When a Mg-on-Nb antisite defect in monoclinic Mg2N3Nb (C2/c) is calculated with DFT-HSE06, the (−3/−2) defect level above the top of the valence band is 0.92 eV and the (−3/−2) defect level below the bottom of the conduction band is 1.39 eV. We ran r2SCAN+rVV10 with HSE06 band edges on a substitutional Sn impurity at the In site in monoclinic GeInLaS4 (P2_1) and found that its (−1/+1) defect level above the top of the valence band is 1.33 eV and its (−1/+1) defect level below the bottom of the conduction band is 0.84 eV. We ran r2SCAN+rVV10 with HSE06 band edges on a Rb interstitial in orthorhombic As4Mg5Rb2 (Cmcm) and found that its (0/+1) defect level above the top of the valence band is 2.09 eV and its (0/+1) defect level below the bottom of the conduction band is 0.02 eV. We ran DFT-HSE06 on a substitutional Cl impurity at the S site in cubic magnesium scandium sulfide (Fd-3m) and found that its (0/+1) defect level above the top of the valence band is 2.59 eV and its (0/+1) defect level below the bottom of the conduction band is 0.04 eV. We ran DFT-HSE06 on Sc vacancy in ScInTe3 (Cmc21) (remark: further charges may be stable) and found that its (−2/−1) defect level above the top of the valence band is 0.50 eV and its (−2/−1) defect level below the bottom of the conduction band is 0.66 eV. We ran r2SCAN+rVV10 with HSE06 band edges on a Cd interstitial in monoclinic ordered Mg0.5Cd0.5Te (Cm) (remark: further charges may be stable) and found that its (+1/+2) defect level above the top of the valence band is 1.61 eV, its (+1/+2) defect level below the bottom of the conduction band is 0.78 eV, its (0/+1) defect level above the top of the valence band is 1.79 eV and its (0/+1) defect level below the bottom of the conduction band is 0.60 eV. We ran DFT-HSE06 on a substitutional Al impurity at the Mg site in tetragonal Mg2P4SiSn (I-4) (position 2a, x/a = 0, y/b = 0, z/c = 0) (remark: further charges may be stable) and found that its (0/+1) defect level above the top of the valence band is 2.28 eV and its (0/+1) defect level below the bottom of the conduction band is 0.06 eV. We ran DFT-HSE06 on a substitutional Li impurity at the Zn site in monoclinic AsP3Si2Zn2 (C2) and found that its (−1/0) defect level above the top of the valence band is 0.04 eV and its (−1/0) defect level below the bottom of the conduction band is 1.86 eV. When the H interstitial in triclinic ordered Hf0.25Zr0.75O2 (P1) is calculated with r2SCAN with HSE06 band edges, the (−1/+1) defect level above the top of the valence band is 3.88 eV and the (−1/+1) defect level below the bottom of the conduction band is 1.66 eV. We ran DFT-HSE06 on a substitutional Zr impurity at the Sc site in orthorhombic scandium niobate (Pnc2) (remark: further charges may be stable) and found that its (0/+1) defect level above the top of the valence band is 4.14 eV and its (0/+1) defect level below the bottom of the conduction band is 0.78 eV. We ran r2SCAN+rVV10 with HSE06 band edges on a substitutional Sn impurity at the In site in monoclinic BiIn3S4 (Cc) (position 4a, x/a = 0.03, y/b = 0.39, z/c = 0.78) and found that its (0/+1) defect level above the top of the valence band is 1.19 eV and its (0/+1) defect level below the bottom of the conduction band is 0.01 eV. When a substitutional F impurity at the O site in columbite-type zinc metavanadate (8d: 0.25, 0.36, 0.4) is calculated with DFT-HSE06 (remark: further charges may be stable), the (0/+1) defect level above the top of the valence band is 2.31 eV and the (0/+1) defect level below the bottom of the conduction band is 1.20 eV. We ran DFT-HSE06 on a vacancy of O next to a vacancy of O in alpha-Al2O3 (R-3c) and found that its (+2/+4) defect level above the top of the valence band is 2.97 eV, its (+2/+4) defect level below the bottom of the conduction band is 5.14 eV, its (+1/+2) defect level above the top of the valence band is 3.75 eV, its (+1/+2) defect level below the bottom of the conduction band is 4.36 eV, its (0/+1) defect level above the top of the valence band is 4.31 eV and its (0/+1) defect level below the bottom of the conduction band is 3.79 eV. We ran DFT-HSE06 on Ga on Ge's site in Ge(SeO3)2 (Pa-3) and found that its (−1/+1) defect level above the top of the valence band is 0.77 eV and its (−1/+1) defect level below the bottom of the conduction band is 4.32 eV. When a substitutional O impurity at the As site in CuAu-ordered GaAs0.5P0.5 is calculated with DFT-HSE06, the (−1/+1) defect level above the top of the valence band is 1.00 eV and the (−1/+1) defect level below the bottom of the conduction band is 0.89 eV. We ran DD-RSH-CAM on interstitial H in NaCa2IO6 (P21/c) and found that its (−1/+1) defect level above the top of the valence band is 5.07 eV and its (−1/+1) defect level below the bottom of the conduction band is 2.02 eV. We ran DD-RSH-CAM on a substitutional Cl impurity at the O site in γ-bismuth triborate (at (0.23, 0.58, 0.94) on a 4e lattice site) (remark: further charges may be stable) and found that its (0/+1) defect level above the top of the valence band is 5.01 eV, its (0/+1) defect level below the bottom of the conduction band is 1.04 eV, its (−1/0) defect level above the top of the valence band is 6.02 eV and its (−1/0) defect level below the bottom of the conduction band is 0.04 eV. We ran DD-RSH-CAM on O vacancy in Bi4Ta2O11 (P-1) (site 2i at 0.48 0.45 0.69) (remark: further charges may be stable) and found that its (0/+2) defect level above the top of the valence band is 3.27 eV and its (0/+2) defect level below the bottom of the conduction band is 1.40 eV. We ran DFT-HSE06 on a vacancy on the S sublattice in monoclinic Ag3LaP2S8 (C2/c) (8f site at (0.13, 0.05, 0.02)) and found that its (+1/+2) defect level above the top of the valence band is 0.30 eV, its (+1/+2) defect level below the bottom of the conduction band is 2.74 eV, its (0/+1) defect level above the top of the valence band is 0.38 eV and its (0/+1) defect level below the bottom of the conduction band is 2.66 eV. When Sb on Te's site in Na14Mg2Te9 (P-3) (site 6g at 0.05 0.69 0.66) is calculated with DFT-HSE06, the (+1/+3) defect level above the top of the valence band is 0.25 eV, the (+1/+3) defect level below the bottom of the conduction band is 2.77 eV, the (0/+1) defect level above the top of the valence band is 0.77 eV, the (0/+1) defect level below the bottom of the conduction band is 2.26 eV, the (−1/0) defect level above the top of the valence band is 1.52 eV and the (−1/0) defect level below the bottom of the conduction band is 1.50 eV. When a vacancy on the As sublattice complexed with a substitutional Be impurity at the Ga site in gallium arsenide is calculated with DFT-HSE06, the (0/+2) defect level above the top of the valence band is 0.32 eV and the (0/+2) defect level below the bottom of the conduction band is 1.03 eV. We ran DFT-HSE06 on a substitutional N impurity at the S site in orthorhombic Cd2SSe2Zn (Cmc2_1) (remark: further charges may be stable) and found that its (−1/0) defect level above the top of the valence band is 0.26 eV and its (−1/0) defect level below the bottom of the conduction band is 1.77 eV. We ran r2SCAN+rVV10 with HSE06 band edges on Sb on Ga's site in CuAu-ordered Ga2SbAs (P-4m2) (remark: further charges may be stable) and found that its (+1/+2) defect level above the top of the valence band is 0.16 eV, its (+1/+2) defect level below the bottom of the conduction band is 0.50 eV, its (0/+1) defect level above the top of the valence band is 0.44 eV and its (0/+1) defect level below the bottom of the conduction band is 0.22 eV. We ran r2SCAN with HSE06 band edges on Pb on Bi's site in Bi10O12(SeO4)3 (C2) (site 4c at 0.24 0.5 0.82) (remark: further charges may be stable) and found that its (−1/+2) defect level above the top of the valence band is 0.98 eV and its (−1/+2) defect level below the bottom of the conduction band is 2.92 eV.